We ran r2SCAN+U on MnGeTeO6 (space group P-31c, #163) and found that its elastic constant (C11) is 319 GPa, its elastic constant (C12) is 143 GPa, its elastic constant (C13) is 69.5 GPa, its elastic constant (C33) is 160 GPa, its elastic constant (C44) is 46.8 GPa and its elastic constant (C15) is 1.9 GPa.